First-principles data

At the hybrid DFT (HSE06) level, dinickel orthosilicate (Ni2SiO4) (Fd-3m) shows a unit cell volume (56 atoms) of 520.8 Å³.

At the EAM (force field) level, TiAg2 (Cmcm) (remark: not the ground state) shows a unit cell volume (12 atoms) of 210.0 Å³.

According to PET-MAD-S 1.6 (machine-learned potential), carborundum (SiC) (P3m1) has a unit cell volume of 63.86 Å³ and a number of formula units Z of 3.

According to DFT (PBEsol), Zn3Pt2Ba (P6/mmm) has a unit cell volume (Z = 1) of 114.0 Å³.

At the r2SCAN+rVV10 level, Cs8TeS (Fm-3m) shows a unit cell volume of 3080 Å³ and a number of formula units Z of 4.

According to DFT (r2SCAN), Ti3Sc4O12 (R3m) has a unit cell volume (hexagonal axes, Z = 3) of 682.9 Å³.

According to r2SCAN+rVV10, AgC2O2 (P21/c) has a unit cell volume (Z = 4) of 236.0 Å³ and a volume per atom of 11.80 Å³.

At the DFT (PBEsol) level, Al2GaIn2As5 (R3m) shows a unit cell volume (hexagonal axes) of 746.1 Å³, a number of formula units Z of 3 and a volume per atom of 24.87 Å³.

At the HSE06+D3 level, Cu5TeS4 (P-3m1) shows a unit cell volume of 347.4 Å³ and a number of atoms in the cell of 20.

According to DFT (PBEsol), HfSiC2 (P63mc) has a unit cell volume of 103.8 Å³ and a number of formula units Z of 2.

According to DFT (r2SCAN), Al3Ru4Mo (P4/mmm) has a unit cell volume of 109.1 Å³, a number of atoms in the cell of 8 and a volume per atom of 13.64 Å³.

According to PET-MAD-S 1.6 (machine-learned potential), BiLi2Ag (Fm-3m) (remark: doubtful: the cell's symmetry or starting geometry may have kept it from a lower structure) has a unit cell volume of 297.6 Å³ and a number of formula units Z of 4.

At the PET-OMAD-S (machine-learned potential) level, Ga6AlN3As4 (Imm2) shows a unit cell volume (28 atoms) of 480.6 Å³ and a volume per atom of 17.16 Å³.

At the PET-OMAD-S (machine-learned potential) level, ordered In0.5Al0.5N (P3m1) shows a unit cell volume (12 atoms) of 155.1 Å³.

At the SevenNet-l3i5 (machine-learned potential) level, Hf2SrCaO6 (P4/mmm) shows a unit cell volume (10 atoms) of 140.1 Å³.

According to DFT (PBE), Rb2NaCoH6 (Fm-3m) has a unit cell volume (40 atoms) of 552.4 Å³.